Simulation summary

## CoIr6B3 (P21/m)
DFT-r2SCAN results
cell volume V: 240.4 Å³
number of formula units Z: 2

## potassium gold carbide KAuC2 (P4/mmm, No. 123)
DFT-HSE06 results
unit cell volume: 97.44 Å³
number of atoms in the cell: 4
volume per atom: 24.36 Å³

## MgAl2O4 spinel (Fd-3m)
r2SCAN+rVV10 results
unit-cell volume: 525.8 Å³
number of atoms in the cell: 56

## wurtzite CdSe (P63mc, No. 186)
DFT-PBE results
conventional cell volume: 118.3 Å³
number of formula units Z: 2

## Mg2Co10As3P (C2, No. 5)
DFT-r2SCAN results
remark: doubtful: it relaxed to a cell whose proportions differ from the given one's by over 8%
unit cell volume: 405.1 Å³
number of formula units Z: 2
volume per atom: 12.66 Å³

## iron hafnium telluride FeHf2Te2 (R3m, No. 160)
r2SCAN+rVV10 results
cell volume V (hexagonal axes, Z = 3): 368.1 Å³

## Sb4PO4Cl (C2/m)
SevenNet-l3i5 (machine-learned potential) results
unit cell volume: 356.7 Å³
number of atoms in the cell: 20

## HfZrTiSSe5 (P1, No. 1)
HSE06+D3(BJ) results
unit cell volume (Z = 1): 200.6 Å³